Computed values

According to r2SCAN, FeO8Pa2Pb (I-4) has a calculated band gap with spin-orbit coupling of 0.00 eV.